Within r2SCAN, Zr4CuZn [P4/mcc] is found to have a number of electrons outside the atoms per formula unit of 0.09.

Within r2SCAN, Y12Co6Ga [Im-3] is found to have a number of electrons outside the atoms per formula unit of 1.37.

Ba4NBr3 [Pmn21, No. 31] was studied in r²SCAN+rVV10, where its number of electrons outside the atoms per formula unit equals 0.43.

Ba8SbP4 [F-43m, No. 216] was studied in r²SCAN+rVV10, where its number of electrons outside the atoms per formula unit equals 0.37.

lanthanum ruthenium nitride (La6Ru2N) [P21/c, No. 14] was studied in r2SCAN, where its number of electrons outside the atoms per formula unit equals 0.21.

La8P4Se3 [C2/m, No. 12] was studied in r²SCAN+rVV10, where its number of electrons outside the atoms per formula unit equals 0.26.

Y2OI3 [C2/m, No. 12] was studied in r²SCAN+rVV10, where its number of electrons outside the atoms per formula unit equals 0.17.

Within r2SCAN, Y3AgIn [Cmcm] is found to have a number of electrons outside the atoms per formula unit of 0.25.

lanthanum palladium nitride (La6Pd2N) [P21/c, No. 14] was studied in r2SCAN, where its number of electrons outside the atoms per formula unit equals 0.11.

Within r²SCAN+rVV10, cesium gold bromide (Cs8AuBr3) [R-3m, No. 166] is found to have a number of electrons outside the atoms per formula unit of 0.69.

HfZrRu [I4mm] was studied in r2SCAN, where its number of electrons outside the atoms per formula unit equals 0.08.

strontium calcium antimonide (Sr5Ca5Sb6) [Amm2, No. 38] was studied in r²SCAN+rVV10, where its number of electrons outside the atoms per formula unit equals 0.66.

Within r2SCAN, barium indium oxide (Ba6In2O) [P21/c, No. 14] is found to have a number of electrons outside the atoms per formula unit of 0.37.

Within r²SCAN+rVV10, lanthanum bismuth sulfide (La6BiS4) [Cmcm, No. 63] is found to have a number of electrons outside the atoms per formula unit of 0.02.

intermetallic La2Mg6In3 [P-62m, No. 189] was studied in r2SCAN, where its number of electrons outside the atoms per formula unit equals 0.59.

Within r²SCAN+rVV10, CsK2O [P-1] is found to have a number of electrons outside the atoms per formula unit of 0.33.